DFT results

| Compound | Symmetry | Case | measured | Theory | Remark | Result |
|---|---|---|---|---|---|---|
| WNi3Zn2 | P4/mmm | - | - | mBEEF | - | formation energy -0.15 eV/atom |
| Sc3AuC | Pm-3m | - | - | r2SCAN | - | magnetisation 0.17 T; spin polarisation at Fermi level -8 % |
| ScCu2YO2Se2 | No. 99 | - | - | r2SCAN with spin–orbit coupling | The undoped crystal's own electrons and holes change the coefficient by 10 μV/K or more up to 10¹⁸ per cm³ at 900 K, and the second set's often at heavier doping and lower temperature too. Those values hang on the gap, and on giving electrons and holes the same relaxation time. r2SCAN usually makes a gap too narrow. HSE06 gives these bands a gap of 2.10 eV | undoped conductivity over relaxation time (600 K) 2.3e-05 ×10¹⁸ per Ω m s; undoped conductivity over relaxation time (900 K) 0.0032 ×10¹⁸ per Ω m s |
| RuCaBa2Sb3 | No. 2 | - | - | r2SCAN | the magnetic order is undecided | largest atomic moment 0.05 μB; magnetisation 0.01 T; size of the spin polarisation at Fermi level 6 % |
| BiTiZr(110) surface | No. 139 | a half-occupied layer of Ti termination above ZrBi | - | r2SCAN | - | outer atoms move out from slab middle (Ti) -0.70 Å |
| KNa2TlBrCl3 | Pm | +3% biaxial strain in the (001) plane, other dimensions held | - | HSE06 | - | computed smallest direct gap 4.756 eV; energy relative to the unstrained cell 6.354 meV/atom; mean in-plane stress, positive in tension 1.101 GPa |
| AlSbAs (50.9% As) | No. 216 | randomly substituted solid solution | - | HSE06 | - | computed band gap with spin-orbit coupling 1.63 eV; computed gap bowing 0.72 eV |
| MgB9N | No. 166 | p-type transport | - | r2SCAN with spin–orbit coupling | - | Seebeck coefficient at 600 K (doping 1e+18 per cm³) 676 μV/K; Seebeck coefficient at 600 K (doping 1e+19 per cm³) 478 μV/K; Seebeck coefficient at 600 K (doping 1e+20 per cm³) 282 μV/K; Seebeck coefficient at 600 K (doping 1e+21 per cm³) 110 μV/K |
| rocksalt YSb | No. 225 | CB electrons | - | r2SCAN with spin–orbit coupling | The undoped crystal's own electrons and holes change the coefficient by 10 μV/K or more up to 10²⁰ per cm³ at 300 K, up to 10²¹ at 600 K and up to 10²¹ at 900 K, and the second set's often at heavier doping and lower temperature too. Those values hang on the overlap, and on giving electrons and holes the same relaxation time. r2SCAN can close a real gap. HSE06 gives these bands no gap | Seebeck coefficient at 600 K (doping 1e+18 per cm³) -16 μV/K; Seebeck coefficient at 600 K (doping 1e+19 per cm³) -16 μV/K; Seebeck coefficient at 600 K (doping 1e+20 per cm³) -17 μV/K; Seebeck coefficient at 600 K (doping 1e+21 per cm³) -21 μV/K |
| V2Mg2CuO8 | No. 14 | - | - | r2SCAN | - | mean on site force constant (Cu) 205 N/m; mean on site force constant (Mg) 148 N/m; mean on site force constant (V) 753 N/m; mean on site force constant (O) 245 N/m |
| InTi3O | No. 221 | - | - | r2SCAN | - | electrons per atom (filled shells, O 2p) 4.9; band centre from the Fermi level (filled shells, O 2p) -7.64 eV |
| SnIn4Mg | No. 15 | 119Sn nuclear gamma resonance (NGR) spectrum | - | r2SCAN | - | isomer shift against CaSnO3 or SnO2 (Sn) 2.59 mm/s; quadrupole splitting (Sn) 0.79 mm/s; field gradient Vzz (Sn) -9.25 ×10²¹ V/m²; field gradient's asymmetry (Sn) 0.43 |
| Al4Y5Ca | No. 123 | - | - | r2SCAN | - | field gradient Vzz (Ca) -1.25 ×10²¹ V/m²; field gradient's asymmetry (Ca) 0.00; quadrupole coupling size (Ca) 1.23 MHz; highest NQR line (Ca) 0.264 MHz |
| SnMn2CaO6 | No. 146 | - | - | r2SCAN+U and HSE06 | signs depend on the cell's orientation | piezoelectric strain coefficient (d11) -0.7 pC/N; piezoelectric strain coefficient (d14) -3.5 pC/N; piezoelectric strain coefficient (d15) 4.9 pC/N; piezoelectric strain coefficient (d22) -0.2 pC/N; piezoelectric strain coefficient (d31) -1.0 pC/N; piezoelectric strain coefficient (d33) 7.4 pC/N |
| C18H13BrN2O2 | No. 7 | - | - | r2SCAN+rVV10 | - | volume 9.9 Å³/atom |
| ScHfCo2Al4 | Amm2 | - | - | r2SCAN | - | elastic constant (C11) 188 GPa; elastic constant (C12) 120 GPa; elastic constant (C13) 86.2 GPa; elastic constant (C22) 207 GPa; elastic constant (C23) 80.3 GPa; elastic constant (C33) 214 GPa |
| InMnNi2 | No. 225 | - | - | r2SCAN | - | mean on site force constant (Ni) 104 N/m; mean on site force constant (Mn) 116 N/m; mean on site force constant (In) 170 N/m |
| rhombohedral YOF | - | interstitial O | - | HSE06 | - | transition level above valence band (+2/0) 1.23 eV; transition level below conduction band (+2/0) 5.42 eV |
| Nb5Ta2 | No. 166 | - | - | MACE-MPA-0 (machine-learned potential) | - | lowest optical phonon at the zone centre (negative if imaginary) 86.35 cm⁻¹ |
| CdVI4 | No. 12 | - | - | LDA | - | largest spin moment on one atom 2.769 μB |
| CsUNb2O8 | P-3m1 | - | - | r2SCAN+U | - | electron mass (in the ab plane) 1.2 m_e |
| RbNaAg2Se2 | P-3m1 | - | - | M05-2X | - | computed smallest direct gap 3.500 eV |
| ZnCd3S2Te2 | No. 25 | - | - | PBE0 | - | computed smallest direct gap 2.179 eV |
| Mg3TaIr4 | Im-3m | (100) surface | - | r2SCAN | - | surface energy 2.56 J/m2 |
| BaCuScS3 | Cmcm | - | - | r2SCAN | - | electron Frohlich coupling 1.55; electron polaron binding 55 meV; electron polaron mass 0.98 m_e; hole Frohlich coupling 1.60; hole polaron binding 57 meV; hole polaron mass 1.0 m_e |
| La2Ir3InSi4 | P-4m2 | at 1.5 GPa | - | PBEsol | doubtful | density of states within about 0.2 eV of the Fermi level 0.624 states/eV per atom |
| RuLuRa2O6 | No. 225 | - | - | r2SCAN | - | energy above hull 0.0 meV/atom; cohesive energy 5.74 eV/atom; density 9.33 g/cm³; formation energy with spin-orbit coupling -2.677 eV/atom |
| AlZnAsS | No. 160 | Zn vacancy | - | r2SCAN with HSE06 band edges | further charges may be stable | transition level above valence band (-1/-2) 1.14 eV; transition level below conduction band (-1/-2) 1.13 eV |
| SbTeI | C2/m | - | SbTeI (phase not stated): optical gap 1.28 eV (in the basal plane, light polarised E perpendicular to c) | r2SCANh | - | computed band gap 1.39 eV |
| PbAgPr | No. 186 | - | - | r2SCAN | - | plasma frequency 1.58 eV; rms Fermi velocity 4.30 ×10⁵ m/s; resistivity times mean free path 104 ×10⁻¹⁶ Ω m²; lowest plasma frequency 1.10 eV; highest plasma frequency 1.77 eV; resistivity times mean free path along best axis 88.6 ×10⁻¹⁶ Ω m² |
| SnCo2YC | No. 63 | - | - | r2SCAN | - | interband ε2 (0.5 eV) 19; interband ε2 (0.75 eV) 22; interband ε2 (1 eV) 30; interband ε2 (1.25 eV) 27; interband ε2 (1.5 eV) 22; interband ε2 (2 eV) 19 |
| SnHgAg2Se4 | No. 82 | - | - | optB86b-vdW | - | magnetic moment 0.00 μB/atom |